With DFT (r2SCAN), we obtain for Pb$_2$SnTe$_4$Zn (P4/mmm) (at 8 GPa) a volumetric change of -12.98 %. Calculations on In$_2$PSb (R3m) (at 6 GPa) with DFT (r2SCAN) yield a volumetric change of -8.838 %. With DFT (r2SCAN), we obtain for Al$_5$FeHf (P4/mmm) (at 10 GPa) a volumetric change of -6.761 %. With DFT (r2SCAN), we obtain for Al$_5$CoNbRu$_5$ (I$\bar{4}$m2) (at 12 GPa) a volumetric change of -4.749 %. Calculations on F (I4/m) (at 2 GPa) with r2SCAN+D3(BJ) yield a volumetric change of -12.42 %. Calculations on ferroelectric LiNbO3 (R3c) (at 12 GPa) with DFT (r2SCAN) yield a volumetric change of -7.948 %. With DFT-PBEsol, we obtain for SiSn (P6$_3$mc) (at 4 GPa) a volumetric change of -5.523 %.